[hybrid DFT (HSE06)] Hf1 Po1 [F-43m, No. 216] (remark: doubtful: it includes the strain energy of another functional's geometry): ΔE relative to the NiAs-type structure = 896.9 meV/atom